niobium molybdenum carbide Nb3MoC4 [R-3m] | HSE06 | unit cell volume (hexagonal axes, Z = 3): 259.0 Å³
Mg2AsI [R3m] | vdW-DF2 | unit cell volume (hexagonal axes, Z = 3): 418.1 Å³ | volume per atom: 34.84 Å³
SiSn [P4_122] | SG4 | unit cell volume: 211.7 Å³ | number of formula units Z: 4
intermetallic ScPt2Cd [Fm-3m] | r2SCAN | unit cell volume: 277.0 Å³ | number of atoms in the cell: 16
intermetallic Ti3Cu4Al2 [P-3m1] | r2SCAN | unit cell volume (Z = 1): 125.2 Å³
gallium aluminum antimonide Ga3Al2Sb5 [Cm] | PET-OMAD-S (machine-learned potential) | unit cell volume: 575.3 Å³ | number of formula units Z: 2
lithium copper oxide LiCuO2 [Fd-3m] | r2SCAN+U | unit cell volume: 546.6 Å³ | number of atoms in the cell: 64
strontium gold arsenide Sr3Au2As4 [C2/m] | r2SCAN+rVV10 | unit cell volume: 450.0 Å³ | number of atoms in the cell: 18 | volume per atom: 25.00 Å³
intermetallic CrFeNi2 [P-1] | r2SCAN | unit cell volume (Z = 20): 925.6 Å³ | volume per atom: 11.57 Å³
copper hafnium oxide CuHfO3 [P2_1] | r2SCAN | unit cell volume (Z = 8): 444.0 Å³
Si5Ge2C [P-42m] | GFN1-xTB (tight binding) | unit cell volume: 154.4 Å³ | number of atoms in the cell: 8 | volume per atom: 19.30 Å³
ScZr2 [I4/mmm] | r2SCAN+SOC | unit cell volume (6 atoms): 141.8 Å³
rubidium iron arsenide RbFe2As2 [I4/mmm] | r2SCAN+rVV10 | unit cell volume: 222.6 Å³ | number of formula units Z: 2 | volume per atom: 22.26 Å³
WMoS4 [P-6m2] | GFN1-xTB (tight binding) (remark: doubtful: it relaxed to a cell whose proportions differ from the given one's by over 8%) | unit cell volume: 103.8 Å³ | number of formula units Z: 1
magnesium cadmium zinc selenide Mg2CdZn2Se5 [I-4m2] | LDA | unit cell volume: 490.2 Å³ | number of atoms in the cell: 20 | volume per atom: 24.51 Å³
gold(II) sulfate [I-4] | r2SCAN | unit cell volume (12 atoms): 159.3 Å³ | volume per atom: 13.28 Å³
nickel indium aluminum oxide Ni2InAlO5 [P-6m2] | r2SCAN+U | unit cell volume (9 atoms): 94.23 Å³
Pb3SnO [Pm-3m] | PBEsol | unit cell volume (Z = 1): 124.9 Å³
C6H6FNO [P2_1] | rVV10 | unit cell volume: 305.1 Å³ | number of atoms in the cell: 30
V3Nb2Al [P4/mmm] | HISS+SOC | unit cell volume: 90.52 Å³ | number of atoms in the cell: 6 | volume per atom: 15.09 Å³
cubic sodium selenoantimonate | MACE-MPA-0 (machine-learned potential) | unit cell volume: 437.3 Å³ | number of atoms in the cell: 16
KHSO3 [P-1] | LDA | unit cell volume (12 atoms): 141.6 Å³
Ga3Al2P2As3 [Imm2] | PBE | unit cell volume: 449.6 Å³ | number of formula units Z: 2 | volume per atom: 22.48 Å³
wurtzite gallium(III) arsenide [P6_3mc] | MACE-MPA-0+D3(BJ) (machine-learned potential) | unit cell volume: 91.77 Å³ | number of formula units Z: 2